## Ba5Ti2N6 (P-1), hole carriers
r2SCAN + spin-orbit coupling results
maximum PF/τ at room temperature: 10 ×10¹⁰ W/(m K² s)